Calculated properties

| crystal | space group | functional | remark | result |
|---|---|---|---|---|
| ScTiCo2H6 | Amm2 | r2SCAN | - | total spin moment 3.0 μB per formula unit |
| CsNiO2 | Cmce | r²SCAN+U | - | magnetic moment 0.00 μB per formula unit |
| Sm2O2Te | I4/mmm | r2SCAN | other calculations of this phase find no net moment | total magnetic moment per formula unit 10.07 μB |
| ReB | Cmcm | r2SCAN | - | magnetic moment 0.00 μB per formula unit |
| RhCo2 | Fd-3m | BEEF-vdW | - | total spin moment 4.65 μB/formula unit |
| NiFe | Pm-3m | PBE | - | net moment per formula unit 3.52 μB |
| Zr2ON2 | P-3m1 | r2SCAN | - | net moment 0.00 μB/formula unit |
| Sr3RuO5 | P4/mbm | HSE06 | the magnetic order is undecided | total magnetic moment per formula unit 0.00 μB |
| Th5Be4Ga2Ge2Si3 | Cmcm | r2SCAN | - | total magnetic moment 0.00 μB per formula unit |
| Cu8Cd3Sn4MoTe8Se8 | Imm2 | r²SCANh | - | magnetic moment 1.75 μB/formula unit |
| CCl4 | P21/c | r²SCAN+D4 | - | magnetic moment 0.00 μB/formula unit |
| V2Pt2Se5Te3 | P3m1 | HSE06 | another spin order may be lower | net moment per formula unit 2.26 μB |
| YInO3 | P63cm | r2SCAN | - | total magnetic moment 0.00 μB per formula unit |
| CuHg3AlO5 | P-3m1 | r²SCAN+rVV10 | the magnetic order is undecided | net moment 0.58 μB per formula unit |
| NaBH4S4 | I-4 | r2SCAN | - | net magnetic moment 0.00 μB/formula unit |
| (N3S4)(NO3) | P21/c | rev-vdW-DF2 | - | magnetic moment 0.00 μB/formula unit |
| Fe2Te | Cmcm | HISS | - | total magnetic moment 5.82 μB/formula unit |
| YRu2GaC | Cmcm | r2SCAN | - | total magnetic moment 0.36 μB/formula unit |
| CuGaSe2 | Pna21 | r²SCAN+rVV10 | - | total spin moment per formula unit 0.00 μB |
| KMgPO4·H2O | Pmn21 | r2SCAN | - | total magnetic moment 0.00 μB per formula unit |
| VSnS3Se | Ima2 | r2SCAN | another spin order may be lower | magnetic moment 1.14 μB/formula unit |
| CdMnTe2 | R3m | LDA | not the ground state | net magnetic moment 4.95 μB per formula unit |
| RhCu2Be2 | Cmmm | r2SCAN | - | magnetic moment per formula unit 0.00 μB |
| Fe3Ni2 | R-3m | r2SCAN | - | net moment per formula unit 9.94 μB |
| KTlNiF6 | P-31c | r²SCAN+U | - | net moment 2.00 μB per formula unit |
| ScCoSn | Fmmm | PBEsol | - | magnetic moment 0.00 μB per formula unit |
| TmCuZnS3 | P-1 | r²SCAN+rVV10 | 4f moments left out | total spin moment 0.00 μB per formula unit |
| Rb2SrU2O7 | I4/mmm | r²SCAN+U | - | net magnetic moment 0.00 μB per formula unit |
| ThNiSi3 | Cmmm | r2SCAN | - | net magnetic moment 0.00 μB/formula unit |
| Eu3Dy2Si3 | Pnma | r2SCAN | 4f moments left out; the magnetic order is undecided | total spin moment 21.11 μB per formula unit |
| CsBiGe2O6 | Pm | r2SCAN | - | magnetic moment 0.00 μB/formula unit |
| Cs2Ni(PO4)(OH) | Cc | r²SCAN+U | the magnetic order is undecided | magnetic moment per formula unit 2.0 μB |